Simulation summary

With r2SCAN+rVV10 with HSE06 band edges, we obtain for V_Y in RbYS2 (R-3m, #166) (remark: further charges may be stable) a full width at half maximum of the emission band at 300 K for electron capture at charge -2 of 0.40 eV.
With r2SCAN with HSE06 band edges, we obtain for Va_V in K3VO3S (P21/m, #11) (remark: further charges may be stable) a photoluminescence linewidth at 300 K for recombination of a valence-band hole with the defect in charge state 0 of 0.62 eV.
Calculations on Li_Mg in Mg4ZrN4 (P-1, #2) (lattice site 2i, frac. coords [0.24, 1.0, 0.08]) with r2SCAN with HSE06 band edges (remark: further charges may be stable) yield a full width at half maximum of the emission band at 300 K for electron capture at charge 0 of 0.49 eV.
Calculations on Te on Cd's site in Mg3CdTe4 (P-43m) with r2SCAN+rVV10 with HSE06 band edges yield a full width at half maximum of the emission band at 300 K for electron capture at charge +1 of 0.40 eV.
Calculations on Se on Zn's site in HgZn3Se4 (Pmn21) (site 2a at 0 0.83 0.49) with r2SCAN+rVV10 with HSE06 band edges yield a photoluminescence linewidth at 300 K for recombination of a valence-band hole with the defect in charge state -2 of 0.32 eV.
Calculations on V_Se in Ga5As3Se3 (Pmm2, #25) (at (0, 0.5, 0.76) on the 1b Wyckoff position) with r2SCAN+rVV10 with HSE06 band edges yield a photoluminescence linewidth at 300 K for recombination of a valence-band hole with the defect in charge state -1 of 0.24 eV.
Calculations on V_Sr in Sr2(CN2)Cl2 (C2/m, #12) with r2SCAN with HSE06 band edges yield a full width at half maximum of the emission band at 300 K for electron capture at charge -1 of 0.60 eV.
Calculations on Nb_Hf in orthorhombic SrHfO3 (Pnma, #62) with HSE06 yield a photoluminescence linewidth at 300 K for recombination of a valence-band hole with the defect in charge state 0 of 0.72 eV.
With r2SCAN+rVV10 with HSE06 band edges, we obtain for H_i in K4GeSe4 (P-43n, #218) a photoluminescence linewidth at 300 K for recombination of a valence-band hole with the defect in charge state 0 of 0.54 eV.
With r2SCAN with HSE06 band edges, we obtain for Al_Si in paracelsian-type SrGa2Si2O8 (4e site (0.06, 0.08, 0.74)) (remark: further charges may be stable) a full width at half maximum of the emission band at 300 K for electron capture at charge 0 of 0.75 eV.
Calculations on Ti on Sr's site in Sr6TiO8 (Fm-3m) with r2SCAN with HSE06 band edges (remark: further charges may be stable) yield a photoluminescence linewidth at 300 K for recombination of a valence-band hole with the defect in charge state +1 of 0.70 eV.
Calculations on Ni on Ga's site in InGaAlSb3 (Imm2) with r2SCAN+rVV10 with HSE06 band edges yield a photoluminescence linewidth at 300 K for recombination of a valence-band hole with the defect in charge state -2 of 0.18 eV.